Compound  Space group  Method  Result
B₂CS  I4̄2d  r²SCAN  high-frequency dielectric constant 7.43; ionic part of the relative permittivity 1.48; n 2.73; optical birefringence 0.118; normal-incidence reflectance below the band gap 0.215; electronic contribution to the polarizability 5.75 Å³ per formula unit
BaAuIn₂Sn  Imm2  r²SCAN  DOS at EF 0.41 per eV per atom
CaNi₁₂P₆  R3̄m  r²SCAN  imaginary part of the dielectric constant due to interband transitions at 0.5 eV 58; imaginary part of the dielectric constant due to interband transitions at 0.75 eV 45; imaginary part of the dielectric constant due to interband transitions at 1 eV 41; imaginary part of the dielectric constant due to interband transitions at 1.25 eV 31; imaginary part of the dielectric constant due to interband transitions at 1.5 eV 21; imaginary part of the dielectric constant due to interband transitions at 2 eV 13
CaV2(PO4)2  C2/c  r2SCAN+U  n(V 3d) per atom summed over filled states 3.4; barycentre of the filled part of the V 3d band referenced to the valence band edge Ev -1.19 eV; n(P 3p) per atom summed over filled states 1.0; barycentre of the filled part of the P 3p band referenced to the valence band edge Ev -7.92 eV; n(O 2p) per atom summed over filled states 5.1; barycentre of the filled part of the O 2p band referenced to the valence band edge Ev -5.68 eV